First-principles data

r2SCAN gives a pair of Ga_In and In_Ga antisite defects in luzonite-type In0.25Ga0.75N (charge: 0) a formation energy of a pair of neighbouring anti-site defects of -0.24 eV. r2SCAN predicts that a pair of Hf_La and La_Hf antisite defects in La2Hf2O7 pyrochlore (charge: 0) has a formation energy of a pair of neighbouring anti-site defects of 2.55 eV.